DFT results

| formula | symmetry | method | result |
|---|---|---|---|
| BiGeTe3 | P-31m, #162 | r²SCAN+D4 | cell volume V (Z = 2) 344.9 Å³ |
| Mo3TiTe8 | Pm, #6 | PBE+D3(BJ) | cell volume V (12 atoms) 289.5 Å³; volume per atom 24.13 Å³ |